Simulation summary

[r2SCAN] CaZrIr2 [No. 123]: lightness in the CIE L*a*b* color space = 76, a* value = 4, CIELAB yellow-blue coordinate b* = 12, CIE 1976 a,b chroma = 13
[r2SCAN] Ni2RuIr [I-4m2]: lightness in the CIE L*a*b* color space = 90, a* value = -1, CIELAB yellow-blue coordinate b* = 2, CIE 1976 a,b chroma = 2